compound & symmetry & method & remark & result \\
\hline
cadmium indium telluride & Fmm2, no. 42 & r²SCAN & - & cell volume V 1013 Å³; number of formula units Z 4 \\
BaAs$_{2}$P & C2/m, no. 12 & r²SCAN & - & cell volume V 434.8 Å³; number of atoms in the cell 16 \\
LiInC$_{12}$ & P6/mmm, no. 191 & MACE-MPA-0 (machine-learned potential) & doubtful: it relaxed to a cell whose proportions differ from the given one's by over 8% & cell volume V (Z = 1) 156.7 Å³ \\
LiNbFeSn & F$\bar{4}$3m, no. 216 & r²SCAN & - & cell volume V 229.1 Å³; number of formula units Z 4 \\
Sn3Ge3Si2 & P3m1 & r²SCAN & - & cell volume V 211.7 Å³; number of atoms in the cell 8 \\
PdAuSn8 & C222 & r²SCAN & - & cell volume V 495.5 Å³; number of formula units Z 2; volume per atom 24.78 Å³ \\
Hf$_{2}$TiN$_{3}$ & Immm, no. 71 & r²SCAN & - & cell volume V (Z = 2) 131.9 Å³ \\
WCo$_{4}$Al$_{3}$ & I4/mmm, no. 139 & PBEsol & - & cell volume V (Z = 2) 190.4 Å³; volume per atom 11.90 Å³ \\
MgZn$_{3}$S$_{2}$Te$_{2}$ & R3m, no. 160 & PBEsol & - & cell volume V (hexagonal axes) 586.5 Å³; number of atoms in the cell 24 \\
FeCoPd$_{4}$Pt$_{10}$ & C2/m, no. 12 & EAM (force field) & - & cell volume V 470.9 Å³; number of formula units Z 2; volume per atom 14.72 Å³ \\
Al2GaB6 & R-3m & PBEsol & - & cell volume V (hexagonal axes, Z = 3) 236.4 Å³ \\
Ti$_{2}$Fe$_{2}$In & P4/mbm, no. 127 & r²SCAN & doubtful & cell volume V 155.9 Å³; number of atoms in the cell 10; volume per atom 15.59 Å³ \\
Ti$_{6}$BiSb & Amm2, no. 38 & r²SCAN & - & cell volume V (Z = 2) 291.5 Å³ \\
Sr$_{2}$ScO$_{3}$F & P4/nmm, no. 129 & r²SCAN & - & cell volume V (Z = 2) 210.6 Å³; volume per atom 15.04 Å³ \\
Be$_{4}$B$_{6}$O$_{13}$ & R3m, no. 160 & HSE06 & - & cell volume V (hexagonal axes) 523.0 Å³; number of formula units Z 3; volume per atom 7.580 Å³ \\
Nb$_{3}$Mo$_{13}$ & Pm$\bar{3}$m, no. 221 & HSE06 & - & cell volume V 252.0 Å³; number of formula units Z 1 \\